Calculated properties

[r²SCAN] melt-quenched amorphous O-La-Si (18.2 at.% La and 18.2 at.% Si, balance O), fluorine incorporated on the oxygen site, averaged over sites, EF = E_VBM, relative to F₂ and O₂ molecules (remark: the same calculation in HSE06 failed its lab check; a learned potential made the glass): defect formation energy E_f in the +1 charge state = -3.23 eV, defect formation energy E_f in the 0 charge state = 0.97 eV, defect formation energy E_f in the -1 charge state = 4.69 eV
[r²SCAN] melt-quenched amorphous O-Ge (33.3 at.% Ge, balance O), hafnium incorporated on the germanium site, site-averaged, EF at VBM, referenced to hcp Hf and elemental Ge (remark: the same calculation in HSE06 failed its lab check; a learned potential made the glass): defect formation energy E_f in the +1 charge state = -5.19 eV, defect formation energy E_f in the 0 charge state = -5.08 eV
[r²SCAN] melt-quenched amorphous O-Zr (33.3 at.% Zr, balance O), interstitial silver atom, averaged over sites, Fermi level at top of valence band, silver in equilibrium with its fcc metal (remark: the same calculation in HSE06 failed its lab check; a learned potential made the glass): defect formation energy E_f in the +2 charge state = -1.24 eV, defect formation energy E_f in the +1 charge state = -0.82 eV, defect formation energy E_f in the 0 charge state = 2.63 eV, defect formation energy E_f in the -1 charge state = 5.81 eV
[r²SCAN] melt-quenched amorphous O-Hf (33.3 at.% Hf, balance O), interstitial silver atom, averaged over sites, Fermi level at top of valence band, silver in equilibrium with its fcc metal (remark: the same calculation in HSE06 failed its lab check; a learned potential made the glass): defect formation energy E_f in the +2 charge state = -1.00 eV, defect formation energy E_f in the +1 charge state = -0.74 eV, defect formation energy E_f in the 0 charge state = 2.89 eV, defect formation energy E_f in the -1 charge state = 6.08 eV